Computed values

Mg3Zn3SnO8 in C2/m / r²SCAN / conventional cell volume 315.5 Å³ / number of atoms in the cell 30 / volume per atom 10.52 Å³
Co2RhAl3 in P4/mmm / GGA-PBE / volume of the unit cell (Z = 1) 73.63 Å³ / volume per atom 12.27 Å³